1. Ag2Au3In (Pmmn): r²SCAN ε_2 at 3 eV excluding the intraband (Drude) term 5.8, ε_2 at 5 eV excluding the intraband (Drude) term 4.1